With PET-MAD-S 1.6 (machine-learned potential), we obtain for Ge₂ZrSiO₆ [Pmm2] a cell volume of 124.2 Å³ and a number of atoms in the cell of 10.
With r2SCAN, we obtain for NiLa₃O [Pm-3m] a cell volume V of 121.4 Å³ and a number of formula units Z of 1.
With PBEsol, we obtain for cubic TaC a volume of the unit cell of 87.74 Å³, a number of atoms in the cell of 8 and a volume per atom of 10.97 Å³.
Calculations on Al₇Pd₁₆Ta₆ [Fm-3m] with LDA yield a volume of the unit cell (116 atoms) of 1703 Å³ and a volume per atom of 14.68 Å³.
Calculations on NaLuS2 [R-3m] with HSE06 yield a unit cell volume (hexagonal axes) of 262.4 Å³ and a number of formula units Z of 3.
With r2SCAN+rVV10, we obtain for Mn2FeSbO6 [R3] a unit cell volume (hexagonal axes, 30 atoms) of 333.3 Å³.
With MS2, we obtain for InHF2 [P4/mmm] a volume of the conventional unit cell (Z = 1) of 65.38 Å³.
Calculations on BaNbNO2 [P4mm] with r2SCAN yield a volume of the unit cell (5 atoms) of 73.32 Å³.
With r2SCAN+rVV10, we obtain for V₂ReS₂Se₄ [P3m1] a cell volume of 183.1 Å³ and a number of formula units Z of 1.
With r2SCAN+rVV10, we obtain for Sn4O5F6 [C2/m] a conventional cell volume of 749.4 Å³ and a number of formula units Z of 4.
With PBEsol, we obtain for rutile NbO2 [P42/mnm] a volume of the unit cell of 69.89 Å³ and a number of atoms in the cell of 6.
Calculations on SnPt₂U₂ [P4/mbm] with SevenNet-0 (machine-learned potential) yield a unit cell volume of 223.0 Å³, a number of atoms in the cell of 10 and a volume per atom of 22.30 Å³.
With MACE-MPA-0 (machine-learned potential), we obtain for NbAl₂BaO₆ [R32] a volume of the unit cell (hexagonal axes) of 339.8 Å³ and a number of formula units Z of 3.
Calculations on SnHf₃Zn₄O₁₂ [P-1] with MACE-MPA-0 (machine-learned potential) yield a conventional cell volume (Z = 1) of 230.5 Å³.
With PBEsol, we obtain for GaNiZr [P-62m] a cell volume of 137.3 Å³ and a number of formula units Z of 3.
Calculations on Ba₂SbI [R-3m] with r2SCAN+rVV10 yield a unit cell volume (hexagonal axes, 12 atoms) of 542.3 Å³ and a volume per atom of 45.19 Å³.
Calculations on Zn₂BeHg₂MgS₆ [Cm] with PBEsol yield a unit cell volume of 494.1 Å³ and a number of atoms in the cell of 24.
Calculations on Hf₂TiZrN₄ [I-4m2] with PBEsol yield a cell volume V of 177.1 Å³ and a number of formula units Z of 2.
With r2SCAN+rVV10, we obtain for C19H12Cl2N2O4 [P-1] a unit cell volume of 839.3 Å³ and a number of formula units Z of 2.
With r2SCAN, we obtain for chalcopyrite FeAgSe₂ [I-42d] a conventional cell volume (Z = 4) of 384.2 Å³.
Calculations on Ti₅MoN₆ [P4/mmm] with PBEsol yield a unit cell volume (Z = 1) of 112.7 Å³.
With LDA, we obtain for wurtzite CuH a cell volume of 29.92 Å³ and a number of atoms in the cell of 4.
Calculations on Nb₄N₂SnS [P-6m2] with TM yield a unit cell volume of 115.6 Å³ and a number of formula units Z of 1.
Calculations on BeCu₂GeSe₄ [I-42m] with r2SCAN+rVV10 yield a cell volume of 320.8 Å³ and a number of atoms in the cell of 16.